First-principles data

r2SCAN+U+rVV10 gives NpTiCl$_{6}$ (space group C2/m, No. 12) a hole eff. mass (in-plane) of 3.1 m_0, a DOS effective mass m*$_{DOS}$ (holes) of 4.5 m_0, a N$_{v}$ at room temperature of 2.4e+20 cm^-3, an energy offset ΔE to the next same-spin valence band of 0.04 eV and an energy distance to the opposite-spin VBM of 2.29 eV.